## crystalline RuTi on amorphous ZrO2, interfacial oxygen 2 nm⁻²
DFT (r2SCAN) results
remark: a learned potential made the glass
metal work function after separation from the dielectric: 4.110 eV
unrelaxed work of separation: 4.191 J/m²

## KAgF3 in Pnma
r²SCAN shifted to the HSE06 gap results
RI (long-wavelength limit): 2.16
high-frequency dielectric constant: 4.66
589 nm refractive index: 2.77
Δn(λ → ∞): 0.407
Δn at 589 nm: 0.808
direct absorption edge (α = 1 μm⁻¹): 2.24 eV

## WGe2/α-Ga2O3(0001) stack
r²SCAN with HSE06 band edges results
remark: this method failed its lab check
Ec − EF at the interface: 1.54 eV
EF − Ev at the interface: 3.08 eV

## LiBa2ReN4 in P21/m, at 300 K
DFT (r2SCAN) results
κph: 3.1 W/m-K
lattice thermal conductivity without isotope scattering: 3.1 W/m-K
lattice thermal conductivity κL for 100 nm grains: 2.2 W/m-K
thermal diffusivity of the lattice: 1.6 mm²/s
volumetric specific heat at constant volume: 1.86 MJ/(m³ K)
heat-capacity-weighted anharmonic linewidth (% of frequency): 1.8

## Sc2FePt in Fm-3m, #225, Al-for-Fe substitution (Al_Fe), 1 in 8
PBEsol+DMFT results
maximum long-time d-shell magnetic moment in the paramagnetic phase: 0.501 Bohr magnetons
maximum instantaneous local moment of a d shell: 1.744 Bohr magnetons

## VFeO3 in R-3c, #167, substitutionally disordered alloy
r²SCAN+U results
E_mix: 7.1 meV/atom
regular-solution interaction parameter: 0.071 eV per shared site
ρ_calc: 5.06 g cm⁻³
volume in excess of the Vegard's law prediction: 0.1 %

## Y2Ga in I4/mcm
DFT (r2SCAN) results
unscreened Drude ħω_p: 3.30 eV
lowest principal unscreened plasma frequency: 2.67 eV
lowest plasmon frequency: 13.01 eV
−Re(ε)/Im(ε) at a wavelength of 633 nm: 0.08
absorptance averaged over the solar spectrum in the opaque limit: 50 %
visible transmittance T_vis at a film thickness of 10 nm: 43 %

## ordered GaSb0.5As0.5 in Pna2_1, #33
r²SCAN+rVV10 results
total magnetic moment per atom: 0.00 μ_B/atom

## Sc2(SeO3)3 in P63/m, O vacancy, site 12i at 0.17 0.75 0.58, in the growth that favours it most
r²SCAN with HSE06 band edges results
remark: further charges may be stable
formation energy in the +2 charge state with the Fermi level at the valence band maximum: -2.37 eV
formation energy in the +1 charge state with the Fermi level at the valence band maximum: -0.76 eV
formation energy in the 0 charge state with the Fermi level at the valence band maximum: 1.58 eV

## Mg2ZnAs2 in Ibam, #72
hybrid DFT (HSE06) results
calculated E_gap: 0.31 eV

## FeV2N3 in P-6m2, #187
DFT (r2SCAN) results
largest atomic magnetic moment: 2.54 Bohr magnetons
magnetization: 0.00 T
modulus of the electron spin polarization P(EF): 0.00 %
magnetic energy difference ΔE = E_other − EFM (lowest-energy other order): -13 meV per magnetic atom

## Ti5Ge2Sb2 in Cmce, #64
DFT (r2SCAN) results
calculated E_gap: 0.00 eV

## Na2CaZn2Se4 in C2/m, #12
r²SCAN+rVV10 results
energy above the convex hull: 57 meV/atom
cohesion energy: 3.34 eV per atom
ρ_calc: 4.08 g cm⁻³

## MnTi2GeO6 in R3, #146
r²SCAN+U and HSE06 results
elastic constant C15: 2.5 GPa

## AgHg2GaTe4 in Pmn2_1, #31
HSE06+D3 results
total magnetic moment per atom: 0.00 μ_B/atom

## K2Li2CdF6 in C2/m
r²SCAN shifted to the HSE06 gap results
RI (long-wavelength limit): 1.40
high-frequency dielectric constant: 1.97
589 nm refractive index: 1.41
Δn(λ → ∞): 0.018
Δn at 589 nm: 0.019
Abbe no.: 87